Within r²SCAN+rVV10, TlDyTe2 (R-3m) is found to have a volume of 34 A^3/atom.

MgMnPt6 (P4/mmm) was studied in r2SCAN, where its colour parameter L* equals 82, its color coordinate a* equals 4, its b* equals -8 and its colour coordinate C* (CIELAB) equals 9.

C18H18O2 (P-1) was studied in r²SCAN+rVV10, where its energy above the hull (EAH) equals 152 meV per atom, its cohesion energy equals 5.04 eV per atom and its ρ_calc equals 1.35 g/cm³.

Within r²SCAN+rVV10, Tl2MnUTe4 (P2/m) is found to have a mean Tl Bader volume of 31.7 Å^3, a mean Mn Bader volume of 14.8 Å^3, a mean U Bader volume of 22.9 Å^3 and a mean Te Bader volume of 39.7 Å^3.

A neutral vacant tellurium site in GeSbTe3 (R-3) (Te-rich growth conditions) was studied in r²SCAN+rVV10, where its formation energy E_f equals 1.0 eV.

CaGaAl (Pnma) was studied in r2SCAN, where its mean Ca Bader volume equals 14.6 Å^3, its mean Ga Bader volume equals 32.1 Å^3 and its mean Al Bader volume equals 17.7 Å^3.

cobalt monoboride (Pnma) (biaxially strained by -1.6% in the (001) plane) was studied in HISS, where its lowest zone-center optical phonon frequency (negative if imaginary) equals 209.3 1/cm.

Within r2SCAN, scheelite-type LiBiMo2O8 (I-4) is found to have a conduction-band density-of-states effective mass of 6.6 m_0, an effective density of states for electrons at room temperature of 4.2e+20 cm⁻³, a CB1–CB2 separation of 0.57 eV, a valence-band hole effective mass of 1.5 m_0, a valence band DOS mass of 3.4 m_0 and an effective valence band density of states (300 K) of 1.5e+20 cm⁻³.